Computed values

Compound	Symmetry	Functional	Volume [A^3/atom]
tetragonal TiRuGe	No. 129	DFT-PBEsol	15.7